r2SCAN with HSE06 band edges gives a magnesium atom occupying an aluminum lattice site in 4H-aluminum nitride (2a site (0, 0, 0), most favorable growth conditions for the defect) (remark: further charges may be stable) a formation energy with Fermi level in mid gap of 0.77 eV.
r2SCAN with HSE06 band edges gives a cobalt atom occupying a magnesium lattice site in magnesium scandium sulfide in Fd-3m, no. 227 (growth conditions giving the lowest defect formation energy) a formation energy with Fermi level in mid gap of 0.22 eV.
r2SCAN with HSE06 band edges gives hydrogen at an interstitial site in ordered Ge0.3125Si0.6875 in P1, no. 1 (growth conditions giving the lowest defect formation energy) a formation energy with Fermi level in mid gap of 2.18 eV.
r2SCAN+rVV10 with HSE06 band edges gives Nb on Hf's site in HfS2 in R-3m (in the growth that favours it most) a formation energy with Fermi level in mid gap of 0.70 eV.
r2SCAN with HSE06 band edges predicts that substitutional boron in hexagonal diamond silicon in P63/mmc, no. 194 (growth conditions giving the lowest defect formation energy) has a formation energy with Fermi level in mid gap of 0.64 eV.
r2SCAN+rVV10 with HSE06 band edges gives hydrogen at an interstitial site in K3Au3Sb2 in R-3m, no. 166 (growth conditions giving the lowest defect formation energy) a formation energy with Fermi level in mid gap of 1.44 eV.
r2SCAN+rVV10 with HSE06 band edges gives In on Cd's site in Cd2SnSiAs4 in I-4 (site 2a at 0 0 0, in the growth that favours it most) a formation energy with Fermi level in mid gap of -0.02 eV.
r2SCAN+rVV10 with HSE06 band edges gives antisite copper on the zinc sublattice in AgCuZnSnTe4 in I-4, no. 82 (growth conditions giving the lowest defect formation energy) a formation energy with Fermi level in mid gap of 0.07 eV.
r2SCAN+rVV10 with HSE06 band edges predicts that a fluorine atom occupying a sulfur lattice site in tungsten disulphide in P-6m2, no. 187 (2h (1/3, 2/3, z) site with z = 0.08, growth conditions minimizing the defect formation energy) has a formation energy with Fermi level in mid gap of 1.83 eV.
r2SCAN+rVV10 with HSE06 band edges predicts that Sm on Sr's site in Sr3Te2S in I4/mmm (site 4e at 0 0 0.34, in the growth that favours it most) (remark: further charges may be stable) has a formation energy with Fermi level in mid gap of -0.31 eV.
r2SCAN+rVV10 with HSE06 band edges gives the fluorine vacancy in Sn(PF6)F in P1, no. 1 (1a site (0.54, 0.92, 0.87), most favorable growth conditions for the defect) (remark: further charges may be stable) a formation energy with Fermi level in mid gap of 0.74 eV.
r2SCAN+rVV10 with HSE06 band edges gives F on Te's site in PbSnTe2 in R3m (site 3a at 0 0 0.77, in the growth that favours it most) a formation energy with Fermi level in mid gap of 1.04 eV.